Calculated properties

## KHo2CuSe4 in Cmcm, at 300 K
r²SCAN+rVV10 results
phonon frequency below which 50% of the heat is carried for a grain size of 100 nm: 46 cm⁻¹
phonon frequency below which 90% of the heat is carried for a grain size of 100 nm: 98 cm⁻¹

## Nd2CuO4 in Cmce
r²SCAN results
hole effective mass along the c axis: 0.52 m0
a-axis hole effective mass: 6.5 m0
hole effective mass along the b axis: 16 m0

## Ge2Sb2Se5 in P-3m1, V_Se defect, Wyckoff position 2d (1/3, 2/3, 0.41)
DD-RSH-CAM results
remark: further charges may be stable
(+/2+) level relative to the valence band maximum: 0.31 eV
(+/2+) level's depth below the conduction band minimum: 0.00 eV
(0/+) level relative to the valence band maximum: 0.31 eV
(0/+) level's depth below the conduction band minimum: 0.00 eV

## PbIrNb in F-43m
optB88-vdW results
stiffness matrix element C44: 49.25 GPa
Poisson's ratio (Hill): 0.346
polycrystalline P-wave velocity: 4.211 km s⁻¹
S-wave velocity of the polycrystalline material: 2.043 km s⁻¹
Debye temperature ΘD from the average sound velocity: 245.7 K

## β-V2Mn2O7 in C2/m, -1.6% (001) biaxial strain
HSE06 results
distance from manganese to the furthest atom in its first coordination sphere: 2.285 Å
strain component in the direction normal to (001): 1.592 %

## FeCo2Si (0 1 0) in Cmcm
r²SCAN results
surface energy per unit area: 2.1 J/m²

## GaCoCuO4 in Imma
r²SCAN+U results
calculated Eg: 0.6 eV

## Ba3CdTa2O9 in P-3m1
r²SCAN results
max. principal κL (300 K, BTE, r2SCAN): 2.65 W m⁻¹ K⁻¹

## ScNb3C4 in Cmmm
r²SCAN results
formation energy per atom: -0.7 eV/atom

## NiFeY in Imma
r²SCAN results
electronic DOS at the Fermi energy: 0.73 per eV per atom

## CrCuNa2F7 in Pnma
r²SCAN+U results
calculated Eg^dir: 2.27 eV

## Ni5Nb3Sb5 in C2
r²SCAN results
second-order elastic constant C46: -1.6 GPa

## La6Sn3O2 in I4/mmm
MACE-MPA-0 (machine-learned potential) results
Voigt–Reuss–Hill shear modulus: 22.96 GPa
polycrystalline Young's modulus (Hill): 59.90 GPa
stiffness matrix element C11: 75.78 GPa
stiffness matrix element C12: 45.51 GPa
stiffness matrix element C13: 31.53 GPa
stiffness matrix element C33: 90.83 GPa

## Al2Sc6N in Fm-3m
r²SCAN results
net magnetization: 0.055 T
DOS spin polarization at EF: 2 %

## Fm-3m YB12(110) on P-4m2 InGaSb2(100) [zincblende (110)]
r²SCAN+rVV10 results
remark: this method failed a lab check: work of separation
ideal work of separation: 1.55 J/m²

## rock-salt MgS
r²SCAN results
optical dielectric constant calculated with r2SCAN: 4.90
expt.: electronic permittivity 5.11 (rock-salt)

## MgAu5Ge in P4/mmm
r²SCAN results
R at λ = 450 nm: 63 %
R at λ = 550 nm: 75 %
R at λ = 633 nm: 80 %
R at λ = 650 nm: 81 %

## AgNaO in I4/mmm
r²SCAN results
electron Fröhlich coupling constant: 0.974
Eb (electron polaron): 45 meV
conduction-band polaron mass: 0.71 m0
Fröhlich coupling constant α for holes: 2.38
h⁺ polaron binding energy: 113 meV
hole polaron effective mass: 5.7 m0

## AuYSrS3 in P2_1/m
r²SCAN shifted to the HSE06 gap results
refractive index extrapolated to infinite wavelength: 2.58
optical dielectric constant: 6.65
RI at 589 nm: 2.79
birefringence in the long-wavelength limit: 0.170
birefringence at a wavelength of 589 nm: 0.275
direct absorption onset at α = 1 μm⁻¹: 0.90 eV

## BiPt4La in F-43m
r²SCAN results
cell volume per atom: 20 A^3/atom

## ScPd3 in P63/mmc
r²SCAN results
3d-projected electron count per Sc site in the occupied bands: 1.7
mean energy of the filled scandium 3d states measured from the Fermi level: -2.61 eV
4d-projected electron count per Pd site in the occupied bands: 9.4
mean energy of the filled palladium 4d states measured from the Fermi level: -2.76 eV

## In2Ga3Al3P8 in Pm
HSE06 results
calculated widest gap in the density of states around EF: 2.149 eV
calculated HOMO-LUMO gap: 2.149 eV

## ZrHfMg2 in P2_1/m
r²SCAN results
Hf 5d partial density of states at the Fermi level per eV per Hf atom: 0.78
Zr 4d partial density of states at the Fermi level per eV per Zr atom: 0.87

## GeAs2Te4 in R-3m, uniaxial strain ε = -3.6% along [1-100]
LDA results
total energy per atom referenced to zero strain: 8.800 meV per atom
tension-positive uniaxial stress: -2.904 GPa

## Sn3GaSr2 in Pmm2
r²SCAN results
mean interband ε″ (800–2500 nm): 21

## CH7N7O4 in P-1
r²SCAN+rVV10 results
2p-projected electron count per C site in the occupied bands: 1.8
C 2p-band center vs. VBM (occupied states): -6.09 eV
1s-projected electron count per H site in the occupied bands: 0.5
H 1s-band center vs. VBM (occupied states): -7.31 eV
2p-projected electron count per O site in the occupied bands: 4.4
O 2p-band center vs. VBM (occupied states): -3.43 eV

## C17H15NO4 in P1, external pressure of 1.5 GPa
rVV10 results
remark: doubtful: the cell isn't fully relaxed
calculated Eg^dir: 2.184 eV

## AuSbO4 in Cmmm
r²SCAN+rVV10 shifted to the HSE06 gap results
refractive index extrapolated to infinite wavelength: 2.13
optical dielectric constant: 4.52
RI at 589 nm: 2.21
birefringence in the long-wavelength limit: 0.445
birefringence at a wavelength of 589 nm: 0.491
direct absorption onset at α = 1 μm⁻¹: 3.01 eV

## Ba3ThZr2O9 in P-3m1
r²SCAN results
me* in the ab plane: 0.70 m0
electron effective mass along c: 0.69 m0

## Zn5Cu4Ti in P4/mmm
r²SCAN results
relative change in magnetic moment per unit volumetric strain, (dM/M)/(dV/V): 1.09
bulk modulus of elasticity: 129 GPa

## Ag(111)/SnSb2Te4(0001)
r²SCAN+rVV10 results
d_min (film–substrate): 2.77 Å
interfacial dipole energy: 0.196 eV

## CeHf3O8 in P-1, holes
r²SCAN + spin-orbit coupling results
900 K Seebeck coefficient when doped to 1e+18 carriers per cubic centimeter: 829 uV/K
900 K Seebeck coefficient when doped to 1e+19 carriers per cubic centimeter: 631 uV/K
900 K Seebeck coefficient when doped to 1e+20 carriers per cubic centimeter: 433 uV/K
900 K Seebeck coefficient when doped to 1e+21 carriers per cubic centimeter: 236 uV/K